DFT results

NbPd3(001)/KH(100) stack
functional: r²SCAN+rVV10
minimum interfacial distance: 2.01 Å
dipole potential step across the interface: 4.72 eV